Formula  Symmetry  System  Functional  Remark  Result
MoSi2-type PdTi₂  -  biaxial ε∥ = -0.75%, (110) plane  r²SCAN  -  lowest optical phonon at the zone centre (negative if imaginary) 151.7 cm⁻¹
Cu2HgSnSe2S2  C2  -  HSE06+D3  -  energy of formation -0.37 eV/atom
ZnCu₅Ge  Cmmm  -  r²SCAN  -  states at the Fermi level 0.27 per eV per atom
Gd₂CN₂O₂  P3̄m1  biaxial ε∥ = -1.6%, (0001) plane  HSE06+BSE  doubtful  binding energy of the lowest direct exciton 0.687 eV; refractive index at 589 nm with excitons 2.056